DFT results

compound & symmetry & theory & remark & result \\
\hline
crystalline Zr3Mo on amorphous ZrO2 with 4.5 O/nm² between them & - & DFT (r2SCAN) & a learned potential made the glass & vacuum work function of the electrode cleaved from the insulator 3.652 eV; rigid work of separation 4.036 J/m^2 \\
MgHg$_{8}$ & I4/mmm, #139 & hybrid DFT (HSE06) & - & calculated energy gap 0.00 eV \\
IrPtGe & F-43m, #216 & DFT (r2SCAN) & - & average DOS within approximately ±0.2 eV of the Fermi level 0.307 states/eV per atom; ⟨v$_{F}$⟩ 10.10 10⁵ m/s \\
Sr6Gd2Al4O15 & C2 & DFT (r2SCAN) & - & mean atomic spin moment of gadolinium including its induced spin density 7 μ_B \\
NiPtGa & Pnma & DFT (r2SCAN) & - & formation energy per atom -0.48 eV/atom \\
BaYAuTe2S & Cmcm & r2SCAN+rVV10 & - & electron effective mass m* 0.58 m₀ \\
SnSb$_{3}$Se$_{6}$ & P2$_{1}$/m, #11 & r2SCAN+rVV10 & - & mean Sn Bader volume 23.6 Å3; mean Sb Bader volume 22.4 Å3; mean Se Bader volume 30.8 Å3 \\
Y$_{2}$AuAl & Amm2, #38 & DFT (r2SCAN) & - & bulk modulus B$_{0}$ 76 GPa \\
CaTiPb$_{2}$O$_{6}$ & P4mm, #99 & SCAN & - & average volume per atom 14.0 Å^3/atom \\
Fe3InSnS2 & R-3m & DFT (r2SCAN) & - & formation energy per atom -0.24 eV/atom \\
PrNi$_{2}$In & Pmma, #51 & DFT (r2SCAN) & - & formation energy per atom -0.47 eV/atom \\
V4FeRh & P4/mmm & r2SCAN + SOC & - & Rh orbital moment for magnetization along the a axis -0.008 μ_B \\